Within DFT-r2SCAN, Rb3AuH4 in Pmmn is found to have a single-crystal elastic constant C11 of 31.5 GPa, a single-crystal elastic constant C12 of 11.8 GPa, a single-crystal elastic constant C13 of 8.6 GPa, a single-crystal elastic constant C22 of 36.6 GPa, a single-crystal elastic constant C23 of 11.9 GPa and a single-crystal elastic constant C33 of 30.6 GPa.